r2SCAN gives tetragonal ZnSiBi2 (I-42d) a conventional cell volume (16 atoms) of 489.4 Å³.